Calculated properties

TaLi7O6 (R3) was studied in HSE06 hybrid DFT, where its cell volume V (hexagonal axes, Z = 3) equals 383.7 Å³ and its volume per atom equals 9.136 Å³. Within r2SCAN+rVV10, HfTlSe2 (R-3m) is found to have a cell volume V (hexagonal axes) of 312.0 Å³ and a number of atoms in the cell of 12. Within DFT (PBE), Hf2GeSiO8 (I-4) is found to have a cell volume V of 247.4 Å³ and a number of formula units Z of 2. Within DFT (PBEsol), AlB2-type YB2 (P6/mmm) is found to have a unit cell volume of 35.38 Å³ and a number of formula units Z of 1. Within SevenNet-l3i5 (machine-learned potential), Co6Ir (R-3m) is found to have a unit cell volume (hexagonal axes, Z = 3) of 247.1 Å³. La9Ta2PoO21 (P1) was studied in r2SCANh, where its unit cell volume (Z = 2) equals 1011 Å³. elpasolite Cs2KScCl6 (Fm-3m) was studied in r2SCAN+rVV10, where its unit cell volume equals 1261 Å³, its number of formula units Z equals 4 and its volume per atom equals 31.53 Å³. Within DFT (PBEsol), BiCa (P63/mmc) is found to have a cell volume V of 134.9 Å³ and a number of atoms in the cell of 4. Within PET-OMAD-S (machine-learned potential), α-Ge3N4 is found to have a unit cell volume of 348.4 Å³ and a number of atoms in the cell of 28. Zn2Cd2TeS3 (Cm) was studied in Stillinger-Weber (force field), where its volume of the unit cell equals 778.3 Å³ and its number of formula units Z equals 4. CrZnO4 (P2/c) was studied in r2SCAN meta-GGA, where its volume of the conventional unit cell (Z = 2) equals 119.4 Å³. Bi2Zn2Rb (I4/mmm) was studied in r2SCAN+rVV10, where its conventional cell volume equals 298.3 Å³ and its number of atoms in the cell equals 10. Within r2SCAN meta-GGA, In2ZnAu8 (Immm) is found to have a conventional cell volume of 414.0 Å³ and a number of atoms in the cell of 22. Within DFT (PBEsol), ordered AlP0.2Sb0.6As0.2 (Cm) is found to have a unit-cell volume (20 atoms) of 519.5 Å³. ZrNb2N3 (P-3m1) was studied in DFT (PBE), where its unit-cell volume equals 132.9 Å³ and its number of formula units Z equals 2. Within r2SCAN meta-GGA, IrOsLu2 (Fm-3m) is found to have a unit-cell volume (16 atoms) of 294.1 Å³.